At the r2SCAN level, SnP4O12 in No. 60 shows a 5s orbital population per Sn atom (occupied states) of 0.6, a tin 5s band centre (filled states only, valence band top at zero) of -8.73 eV, a 5p orbital population per Sn atom (occupied states) of 0.9, a tin 5p band centre (filled states only, valence band top at zero) of -6.13 eV, a 3p orbital population per P atom (occupied states) of 1.1 and a phosphorus 3p band centre (filled states only, valence band top at zero) of -5.98 eV.
At the r2SCAN+rVV10 level, Bi3Se2S2 in No. 12 shows a colour parameter L* of 72, a color coordinate a* of -3, a b* value of -5 and a C*ab of 6.
At the r2SCAN+rVV10 level, TaAs(001)/ZnAs2(100) shows a minimum interfacial distance of 2.54 Å and a dipole potential step across the interface of -0.168 eV.
At the HSE06 level, Sc2B in No. 166 (same cell size and shape as Y2B) shows a lowest q = 0 optical phonon frequency ν_opt (minus sign if imaginary) of 189.2 cm^-1.
At the LDA level, Na2CdMnCl6 in R3 shows a me* of 1.34 m_0.
At the HSE06 level, Y5ScN6 in C2/m shows a calculated energy gap of 1.07 eV.
According to r2SCAN, Zr6MoIr5 in No. 65 has a Zr 4d partial density of states at the Fermi level per eV per Zr atom of 0.48, a Mo 4d partial density of states at the Fermi level per eV per Mo atom of 0.24 and an Ir 5d partial density of states at the Fermi level per eV per Ir atom of 0.51.
According to r2SCAN, RbNiVO4 in No. 62 has a highest spin magnetic moment among all atomic sites of 1.620 Bohr magnetons.
According to LDA, Cs3Li3P2 in R-3m has an elastic stiffness constant C33 of 29.64 GPa, an elastic stiffness constant C44 of 9.47 GPa, an isotropic Poisson ratio (VRH) of 0.354, a longitudinal acoustic velocity (polycrystalline average) of 2.860 km/s, a polycrystalline transverse sound velocity of 1.361 km/s and an elastic-constant Debye temperature TD of 148.2 K.
According to LDA, V9Ti2Re in No. 65 (biaxially strained by +1% in the (010) plane) has a density of states N(E) averaged over approximately EF ± 0.4 eV of 1.510 states/eV per atom.
At the LDA level, Na2LiAg2AuC6 in No. 5 shows a me* of 0.31 m_0.
According to r2SCAN, K2Sn(SO4)2 in No. 166 has a bulk modulus B of 48 GPa.
At the r2SCAN level, La2Si3O9 in No. 176 shows an ion-clamped dielectric constant (r²SCAN) of 2.98.
According to r2SCAN, V7Al in R-3m has a Vzz at the Al nucleus of 0.78 ×10²¹ V/m², an Al-site field-gradient asymmetry parameter of 0.00, a magnitude of CQ(Al) of 2.78 MHz and a highest ν_NQR(Al) of 0.833 MHz.
At the r2SCAN+rVV10 with HSE06 band edges level, Zr on La's site in La3Au3Bi4 in I-43d (in the growth that favours it most) shows an E_form at the VBM (q = +1) of 0.48 eV and an E_form at the VBM (q = 0) of 1.25 eV.
According to HSE06, Sr5As2OS in No. 123 has a calculated energy gap of 1.80 eV.
At the r2SCAN level, Ag2Pt3O8 in C2/m shows a shear modulus of 32.1 GPa, a Young's modulus E of 87.7 GPa, a ν of 0.37, a theoretical density of 9.12 g/cm3, a bulk modulus of elasticity of 101 GPa and an A^U of 3.4.
At the r2SCAN level, Zr3CoAl3Ge2 in No. 189 shows a real part of the dielectric constant at a wavelength of 633 nm of 5.6 and an imaginary permittivity ε″ at 633 nm of 24.
According to r2SCAN+U, ScIn2CrO6 in No. 146 (T = 300 K) has a median mean free path (MFP) of heat-conducting phonons of 110 nm, a median group velocity vg of the heat carriers of 3.5 km/s and a median τ of heat-carrying phonons of 24 ps.
According to r2SCAN+rVV10, (Ta2O5)0.514(Al2O3)0.234(La2O3)0.121(SiO2)0.131 glass (remark: a learned potential made the glass) has a constant-volume specific heat (harmonic approximation, 500 K) of 0.417 J/(g K) and a constant-volume specific heat (harmonic approximation, 600 K) of 0.434 J/(g K).
According to r2SCAN, Au8Zn2Al in C2/m has a D(EF) of 0.27 per eV per atom.
According to r2SCAN, ZrMn2P2 in I4/mmm has a logarithmic volume derivative of the magnetic moment of 3.19 and a bulk modulus of elasticity of 126 GPa.
According to HSE06, MoPt2-type VPt2 in No. 71 (biaxially strained by -1% in the (001) plane) has a calculated energy gap of 0.00 eV.
According to r2SCAN, AlP in No. 136 has an average volume per atom of 21.5 Å^3/atom.
According to r2SCAN, ZnRhSnS4 in Imma has a D(EF) with spin-orbit interaction of 0.28 per eV per atom.
According to r2SCAN, Ti3Mn3GeSi2 in P-62m has a spectral width of the hyperbolic regime of 0.00 eV and an average interband ε₂ between 800 and 2500 nm of 29.
At the r2SCAN+rVV10 level, Cs2SiAs2 in No. 72 shows a Vzz at the As nucleus of -16.3 ×10²¹ V/m², an As-site field-gradient asymmetry parameter of 0.97, a magnitude of CQ(As) of 123 MHz and a highest ν_NQR(As) of 70.2 MHz.
At the r2SCAN level, Li2BiNpSe4 in P2/m shows a b-axis hole mass mh,b of 0.22 m_0, a hole effective mass along a direction 7° from [101] of 3.1 m_0 and a hole effective mass along a direction 6° from [10−1] of 16 m_0.
At the HSE06+D3(BJ) level, CuI in No. 67 shows a lowest q = 0 optical phonon frequency ν_opt (minus sign if imaginary) of -63.09 cm^-1.
According to r2SCAN, Sr2Cu2S3 in No. 12 has a pressure derivative of the band gap of -83.6 meV/GPa, a calculated band-gap deformation potential dE_g/d ln V of 2.68 eV, a calculated dE_g^dir/d ln V of -1.26 eV and a bulk modulus of elasticity of 32.1 GPa.
According to r2SCAN and r2SCAN+rVV10, CaCl2·2H2O in No. 60 has an ωLO,max of 3660 cm^-1.
At the r2SCAN level, YInTeO6 in P-31c shows an ωLO,max of 726 cm^-1.